Computed values

1. hafnium tantalum nitride HfTaN in P4/nmm, #129: GGA-PBEsol density of states N(E) averaged over approximately EF ± 0.4 eV 0.451 states/eV per atom
2. CsScH2As2O8 in P21/c: r²SCAN magnitude of CQ(Sc) 7.04 MHz, max. NQR freq. (Sc) 1.36 MHz
3. PdCuZn₆ intermetallic in C2/m, #12: r²SCAN width of the photon-energy range with hyperbolic dispersion 0.00 eV, avg. Im ε_inter for λ from 800 to 2500 nm 33
4. calcium gallate in P2₁/c, #14, (001) surface plane, outermost layer 2 O, subsurface O, O, Ga, Ga, CaGa and Ga, from the bulk band edges: HSE CBM depth below vacuum 3.5 eV
5. CuAs₂Cl in R3m, #160: r2SCAN+rVV10 electron effective mass for density of states calculations 2.0 m_e, 300 K effective density of conduction-band states NC 6.9e+19 cm⁻³, E_CB2 − E_CB1 3.02 eV, hole effective mass 1.1 m_e, density-of-states mass md* for holes 4.6 m_e, valence-band effective DOS at 300 K 2.5e+20 cm⁻³
6. Ba6Sb3As in P21/c: r2SCAN+rVV10 As 4s PDOS per atom integrated over occupied states 1.8, normalized first moment of the occupied As 4s projected density of states about the VBM -8.67 eV, As 4p PDOS per atom integrated over occupied states 5.0, normalized first moment of the occupied As 4p projected density of states about the VBM -0.76 eV
7. barium gallium fluoride BaGaF₅ in C2/c, #15: r²SCAN splitting of the top two valence bands 0.03 eV
8. indium selenide In₃Se₄ in R3̄m, #166, two-dimensional (2D) nanosheet, 2 layers: r2SCAN+D3(BJ) (remark: doubtful) cleavage energy Ecl 0.3 J/m2